Simulation summary

[rev-vdW-DF2] Ti₂MnPt₂CuAl₂ in P-4m2, No. 115: volume of the unit cell = 112.2 Å³, number of atoms in the cell = 8, volume per atom = 14.02 Å³